Simulation summary

crystal & symmetry & functional & result \\
\hline
C2NbW & Pmm2 & MS-PBEl & unit cell volume 43.79 Å³; number of formula units Z 1 \\
ilmenite-type AgO3Sb & - & r²SCAN & volume of the unit cell (hexagonal axes) 414.3 Å³; number of atoms in the cell 30 \\
CrSe2 & P-3m1 & r2SCAN+rVV10 & volume of the unit cell (3 atoms) 60.70 Å³ \\
AuCaGe2Zn & I-4m2 & r²SCAN & unit cell volume 195.9 Å³; number of atoms in the cell 10; volume per atom 19.59 Å³ \\
α-Bi2O3 & - & MACE-MPA-0 (a learned potential that was trained on PBE), at its own relaxed structure and not DFT's & unit-cell volume 344.8 Å³; number of atoms in the cell 20 \\
AlCu2La & R-3m & vdW-DF2 & unit cell volume (hexagonal axes) 257.1 Å³; number of atoms in the cell 12; volume per atom 21.43 Å³ \\
NbO6Pb2Ti & P4/mmm & PBE & cell volume V 130.9 Å³; number of formula units Z 1; volume per atom 13.09 Å³ \\
HfTa2C3 & P2/m & PBEsol & conventional cell volume 135.8 Å³; number of atoms in the cell 12 \\
ordered Ba0.75Ca0.25 & P4/mmm & WC & conventional cell volume 197.9 Å³; number of atoms in the cell 4; volume per atom 49.47 Å³ \\
HfO5Sc2 & Pnma & r²SCAN & volume of the unit cell 331.8 Å³; number of formula units Z 4 \\
3R-MoSe2 & R3m & PET-MAD-S 1.6+D3(BJ) (machine-learned potential) & conventional cell volume (hexagonal axes) 185.3 Å³; number of formula units Z 3 \\
YAgSn & P63mc & PBE & volume of the unit cell (Z = 2) 144.7 Å³ \\